At the r2SCAN + SOC level, Bi2 In1 O6 Rh1 [P21/c] shows a spin-splitting energy ΔE (VB) of 0.00 meV, a k-linear spin-splitting coefficient of the valence band of 0.00 eV Å, a conduction-band spin splitting of 0.00 meV and a k-linear conduction-band spin-splitting coefficient of 0.00 eV Å.

According to r2SCAN + SOC, Ca4LaO(BO3)3 [Cm] has a spin-splitting energy ΔE (VB) of 0.00 meV and a conduction-band spin splitting of 0.00 meV.

At the r2SCAN + SOC level, rock-salt copper monochloride shows a spin-splitting energy ΔE (VB) of 0.00 meV, a k-linear spin-splitting coefficient of the valence band of 0.00 eV Å, a conduction-band spin splitting of 0.00 meV and a k-linear conduction-band spin-splitting coefficient of 0.00 eV Å.

At the r2SCAN + SOC level, Na2HPO3 (disodium phosphonate) [P21/c] shows a spin-splitting energy ΔE (VB) of 0.00 meV, a k-linear spin-splitting coefficient of the valence band of 0.00 eV Å, a conduction-band spin splitting of 0.00 meV and a k-linear conduction-band spin-splitting coefficient of 0.00 eV Å.

At the r2SCAN + SOC level, C11H10O4 [P-1] shows a spin-splitting energy ΔE (VB) of 0.00 meV, a k-linear spin-splitting coefficient of the valence band of 0.00 eV Å, a conduction-band spin splitting of 0.00 meV and a k-linear conduction-band spin-splitting coefficient of 0.00 eV Å.

According to r2SCAN + SOC, C7H8ClNO3S [Cc] has a spin-splitting energy ΔE (VB) of 1 meV and a conduction-band spin splitting of 0.00 meV.

According to r2SCAN + SOC, C5H9NO4 [Ibam] has a spin-splitting energy ΔE (VB) of 0.00 meV, a k-linear spin-splitting coefficient of the valence band of 0.00 eV Å, a conduction-band spin splitting of 0.00 meV and a k-linear conduction-band spin-splitting coefficient of 0.00 eV Å.

At the r2SCAN + SOC level, C10H18BF3NO3PS [P-1] shows a spin-splitting energy ΔE (VB) of 0.00 meV, a k-linear spin-splitting coefficient of the valence band of 0.00 eV Å, a conduction-band spin splitting of 0.00 meV and a k-linear conduction-band spin-splitting coefficient of 0.00 eV Å.

At the r2SCAN + SOC level, Bi2 O7 Te2 [C2/m] shows a spin-splitting energy ΔE (VB) of 0.00 meV, a k-linear spin-splitting coefficient of the valence band of 0.00 eV Å, a conduction-band spin splitting of 0.00 meV and a k-linear conduction-band spin-splitting coefficient of 0.00 eV Å.

At the r2SCAN + SOC level, Ba2 O6 Os1 [Fm-3m] shows a spin-splitting energy ΔE (VB) of 0.00 meV, a k-linear spin-splitting coefficient of the valence band of 0.00 eV Å, a conduction-band spin splitting of 0.00 meV and a k-linear conduction-band spin-splitting coefficient of 0.00 eV Å.

At the r2SCAN + SOC level, Cd1 H1 K2 S4 Sb1 [P-1] shows a spin-splitting energy ΔE (VB) of 0.00 meV, a k-linear spin-splitting coefficient of the valence band of 0.00 eV Å, a conduction-band spin splitting of 0.00 meV and a k-linear conduction-band spin-splitting coefficient of 0.00 eV Å.

At the r2SCAN + SOC level, C13H10FNO [P-1] shows a spin-splitting energy ΔE (VB) of 0.00 meV, a k-linear spin-splitting coefficient of the valence band of 0.00 eV Å, a conduction-band spin splitting of 0.00 meV and a k-linear conduction-band spin-splitting coefficient of 0.00 eV Å.

At the r2SCAN + SOC level, Lu1 Na1 Te2 [R-3m] shows a spin-splitting energy ΔE (VB) of 0.00 meV, a k-linear spin-splitting coefficient of the valence band of 0.00 eV Å, a conduction-band spin splitting of 0.00 meV and a k-linear conduction-band spin-splitting coefficient of 0.00 eV Å.

According to r2SCAN + SOC, Ba6Bi3Sb [P21/c] has a spin-splitting energy ΔE (VB) of 0.00 meV, a k-linear spin-splitting coefficient of the valence band of 0.00 eV Å, a conduction-band spin splitting of 0.00 meV and a k-linear conduction-band spin-splitting coefficient of 0.00 eV Å.

According to r2SCAN + SOC, PN2H (phosphorus nitride imide) [P2/c] has a spin-splitting energy ΔE (VB) of 0.00 meV, a k-linear spin-splitting coefficient of the valence band of 0.00 eV Å, a conduction-band spin splitting of 0.00 meV and a k-linear conduction-band spin-splitting coefficient of 0.00 eV Å.

According to r2SCAN + SOC, Ag2 Cd1 S4 Si1 [I-42m] has a spin-splitting energy ΔE (VB) of 4 meV, a k-linear spin-splitting coefficient of the valence band of 0.17 eV Å and a conduction-band spin splitting of 0.00 meV.